- Ta$_8$Ge (space group I4/mmm): hybrid DFT (HSE06) unit cell volume (18 atoms) 319.4 Å³
- SrMo$_6$Te$_8$ (space group R$\bar{3}$): r²SCAN+rVV10 unit cell volume (hexagonal axes, Z = 3) 1149 Å³, volume per atom 25.53 Å³
- Zr2HfC3 (space group P-3m1): DFT (r2SCAN) volume of the unit cell (6 atoms) 77.28 Å³
- CaTaB$_4$ (space group P6/mmm): DFT (r2SCAN) volume of the conventional unit cell (Z = 1) 62.16 Å³, volume per atom 10.36 Å³
- MgZnHf$_2$O$_6$ (space group R3): PET-OMat-S+D3(BJ) (machine-learned potential) cell volume (hexagonal axes) 345.3 Å³, number of formula units Z 3, volume per atom 11.51 Å³
- Sn4SeS3 (space group Pm-3m): DFT-PBE unit-cell volume (8 atoms) 206.2 Å³
- NaCrSi$_2$O$_6$ (space group C2/c): DFT (LDA) volume of the conventional unit cell 404.4 Å³, number of atoms in the cell 40
- SiH$_2$F$_2$ (space group Amm2): optB86b-vdW cell volume 190.1 Å³, number of formula units Z 2
- Mn$_2$Rh$_4$Ir$_3$ (space group C2/m): DFT (r2SCAN) unit cell volume (18 atoms) 248.8 Å³
- RhCo$_3$ (space group Pm$\bar{3}$m): PET-OMat-S (machine-learned potential) unit cell volume 47.50 Å³, number of formula units Z 1
- Lu2MgSnO6 (space group P21/c): DFT (r2SCAN) cell volume V 232.4 Å³, number of atoms in the cell 20, volume per atom 11.62 Å³
- V$_2$GaC (space group R3m): LAK volume of the conventional unit cell (hexagonal axes, Z = 3) 145.6 Å³